Computed values

| Crystal | Symmetry | Method | Result | measured |
|---|---|---|---|---|
| MnPd4PtP | P4/mmm | DFT-PBEsol | minority-spin electron-phonon coupling constant λ 0.092; minority-spin transport electron-phonon coupling constant 0.094 | - |
| Y5SiS4 | I4/m | DFT-r2SCAN | λep 0.35; proportion of the total e-ph coupling strength λ carried by the three lowest-lying branches 10 %; SC transition temperature (Tc) 0.12 K; anisotropic superconducting transition temperature 0.14 K; Tc^McMillan 0.14 K; Allen–Dynes Tc 0.14 K | - |
| TmPtAl | Pnma | DFT-r2SCAN | λep 0.35; proportion of the total e-ph coupling strength λ carried by the three lowest-lying branches 28 %; superconducting transition temperature neglecting 4f magnetic moments 0.00 K; SC transition temperature including gap anisotropy in the absence of 4f moments 0.00 K; phonon-enhanced Sommerfeld coefficient 3.8 mJ/(K² mol of formula units); N(EF) for both spins 0.40 per eV per atom | - |
| Sc2NiAg | P4/mmm | DFT-r2SCAN | λep 0.50; proportion of the total e-ph coupling strength λ carried by the three lowest-lying branches 52 %; SC transition temperature (Tc) 0.79 K; anisotropic superconducting transition temperature 0.99 K; Tc^McMillan 0.93 K; Allen–Dynes Tc 0.95 K | - |
| Hf-Ni compound Hf2Ni | I4/mcm | DFT-r2SCAN | λep 0.35; proportion of the total e-ph coupling strength λ carried by the three lowest-lying branches 44 %; SC transition temperature (Tc) 0.00 K; anisotropic superconducting transition temperature 0.00 K; phonon-enhanced Sommerfeld coefficient 4.6 mJ/(K² mol of formula units); N(EF) for both spins 0.48 per eV per atom | superconducting temperature = 0.87 K (C16) |
| Sc3Ni4Si4 (scandium nickel silicide) | Immm | DFT-r2SCAN | λep 0.26; proportion of the total e-ph coupling strength λ carried by the three lowest-lying branches 15 %; SC transition temperature (Tc) 0.00 K; anisotropic superconducting transition temperature 0.00 K; phonon-enhanced Sommerfeld coefficient 13 mJ/(K² mol of formula units); N(EF) for both spins 0.41 per eV per atom | - |
| Mg-Ag-Au-Zn compound Mg2AgAu4Zn | P4/mmm | DFT-r2SCAN | λep 0.38; proportion of the total e-ph coupling strength λ carried by the three lowest-lying branches 31 %; SC transition temperature (Tc) 0.00 K; anisotropic superconducting transition temperature 0.10 K; phonon-enhanced Sommerfeld coefficient 6.6 mJ/(K² mol of formula units); N(EF) for both spins 0.25 per eV per atom | - |
| La-Pd-Ga compound LaPdGa6 | P4/mmm | DFT-r2SCAN | λep 0.47; proportion of the total e-ph coupling strength λ carried by the three lowest-lying branches 28 %; SC transition temperature (Tc) 0.56 K; anisotropic superconducting transition temperature 0.56 K; Tc^McMillan 0.66 K; Allen–Dynes Tc 0.68 K | - |
| GdIr3B2 | P6/mmm | DFT-PBEsol | minority-spin electron-phonon coupling constant λ 0.66; minority-spin transport electron-phonon coupling constant 0.73 | - |
| BaCu2As2 (barium copper arsenide) | I4/mmm | DFT-r2SCAN | λep 1.19; proportion of the total e-ph coupling strength λ carried by the three lowest-lying branches 63 %; SC transition temperature (Tc) 5.6 K; anisotropic superconducting transition temperature 6.4 K; Tc^McMillan 5.7 K; Allen–Dynes Tc 6.2 K | - |
| ScZrN2 (scandium zirconium nitride) | R-3m | DFT-r2SCAN | λep 0.54; proportion of the total e-ph coupling strength λ carried by the three lowest-lying branches 30 %; SC transition temperature (Tc) 4.3 K; anisotropic superconducting transition temperature 4.1 K; Tc^McMillan 4.8 K; Allen–Dynes Tc 4.9 K | - |
| YCuGe (yttrium copper germanide) | P6_3/mmc | DFT-r2SCAN | λep 0.34; proportion of the total e-ph coupling strength λ carried by the three lowest-lying branches 39 %; SC transition temperature (Tc) 0.00 K; anisotropic superconducting transition temperature 0.11 K; phonon-enhanced Sommerfeld coefficient 3.5 mJ/(K² mol of formula units); N(EF) for both spins 0.37 per eV per atom | - |
| SrAuIn2Ge (strontium gold indium germanide) | I4mm | DFT-r2SCAN | λep 0.32; proportion of the total e-ph coupling strength λ carried by the three lowest-lying branches 34 %; SC transition temperature (Tc) 0.00 K; anisotropic superconducting transition temperature 0.00 K; phonon-enhanced Sommerfeld coefficient 3.3 mJ/(K² mol of formula units); N(EF) for both spins 0.21 per eV per atom | - |
| CaZn | Cmcm | DFT-r2SCAN | λep 0.41; proportion of the total e-ph coupling strength λ carried by the three lowest-lying branches 44 %; SC transition temperature (Tc) 0.23 K; anisotropic superconducting transition temperature 0.25 K; Tc^McMillan 0.27 K; Allen–Dynes Tc 0.28 K | - |
| fluorite protactinium(IV) oxide | - | DFT-r2SCAN | λep 0.37; proportion of the total e-ph coupling strength λ carried by the three lowest-lying branches 27 %; SC transition temperature (Tc) 0.31 K; anisotropic superconducting transition temperature 0.32 K; Tc^McMillan 0.36 K; Allen–Dynes Tc 0.37 K | - |
| cubic Laves phase ZrW2 | - | DFT-r2SCAN | λep 0.21; proportion of the total e-ph coupling strength λ carried by the three lowest-lying branches 17 %; SC transition temperature (Tc) 0.00 K; anisotropic superconducting transition temperature 0.00 K; phonon-enhanced Sommerfeld coefficient 3.3 mJ/(K² mol of formula units); N(EF) for both spins 0.39 per eV per atom | superconducting temperature = 2.16 K |
| Sr-Au-Al compound SrAuAl6 | P4/mmm | DFT-r2SCAN | λep 0.29; proportion of the total e-ph coupling strength λ carried by the three lowest-lying branches 21 %; SC transition temperature (Tc) 0.00 K; anisotropic superconducting transition temperature 0.00 K; phonon-enhanced Sommerfeld coefficient 5.7 mJ/(K² mol of formula units); N(EF) for both spins 0.23 per eV per atom | - |
| tungsten hemicarbide | P-31m | PBEsol + spin-orbit coupling | λep 0.93; proportion of the total e-ph coupling strength λ carried by the three lowest-lying branches 26 %; SC transition temperature (Tc) 9.8 K; anisotropic superconducting transition temperature 10 K; Tc^McMillan 10 K; Allen–Dynes Tc 11 K | W2C (hexagonal): superconducting temperature = 2.74 K |
| PrRh3C (praseodymium rhodium carbide) | Pm-3m | DFT-r2SCAN | λep 0.25; proportion of the total e-ph coupling strength λ carried by the three lowest-lying branches 27 %; superconducting transition temperature neglecting 4f magnetic moments 0.00 K; SC transition temperature including gap anisotropy in the absence of 4f moments 0.00 K; phonon-enhanced Sommerfeld coefficient 2.1 mJ/(K² mol of formula units); N(EF) for both spins 0.14 per eV per atom | - |
| HfVSi (hafnium vanadium silicide) | P4/nmm | PBEsol + spin-orbit coupling | λep 0.22; proportion of the total e-ph coupling strength λ carried by the three lowest-lying branches 22 %; SC transition temperature (Tc) 0.00 K; anisotropic superconducting transition temperature 0.00 K; phonon-enhanced Sommerfeld coefficient 3.6 mJ/(K² mol of formula units); N(EF) for both spins 0.42 per eV per atom | - |
| Sc2CoAl4Si2 (scandium cobalt aluminum silicide) | I4/mmm | DFT-r2SCAN | λep 0.16; proportion of the total e-ph coupling strength λ carried by the three lowest-lying branches 13 %; SC transition temperature (Tc) 0.00 K; anisotropic superconducting transition temperature 0.00 K; phonon-enhanced Sommerfeld coefficient 5.5 mJ/(K² mol of formula units); N(EF) for both spins 0.22 per eV per atom | - |
| Pt-Ag compound PtAg7 | Fm-3m | PBEsol + spin-orbit coupling | λep 0.09; proportion of the total e-ph coupling strength λ carried by the three lowest-lying branches 21 %; SC transition temperature (Tc) 0.00 K; anisotropic superconducting transition temperature 0.00 K; phonon-enhanced Sommerfeld coefficient 4.6 mJ/(K² mol of formula units); N(EF) for both spins 0.22 per eV per atom | - |
| Lu-Au compound LuAu4 | I4/m | DFT-r2SCAN | λep 0.26; proportion of the total e-ph coupling strength λ carried by the three lowest-lying branches 35 %; SC transition temperature (Tc) 0.00 K; anisotropic superconducting transition temperature 0.00 K; phonon-enhanced Sommerfeld coefficient 4.0 mJ/(K² mol of formula units); N(EF) for both spins 0.27 per eV per atom | - |
| Mg-Ga compound MgGa | I4_1/a | DFT-r2SCAN | λep 0.51; proportion of the total e-ph coupling strength λ carried by the three lowest-lying branches 23 %; SC transition temperature (Tc) 1.0 K; anisotropic superconducting transition temperature 1.0 K; Tc^McMillan 1.2 K; Allen–Dynes Tc 1.2 K | - |